Compound; Symmetry; Functional; Remark; Result
VY2O5; C2/c, No. 15; r²SCAN+U; the magnetic order is undecided; "largest site-resolved magnetic moment 0.71 μ_B; μ_0M_s 0.00 T; energetic preference for ferromagnetism over the lowest-lying alternative ordering 0.0 meV per magnetic atom"
BiPbIr2Zr2; P-4m2, No. 115; r²SCAN; -; "mass per unit volume 12.18 g/cm^3; energy above the convex hull of competing phases 58 meV/atom; cohesive energy per atom 5.78 eV atom⁻¹; DOS at E_F 0.96 per eV per atom"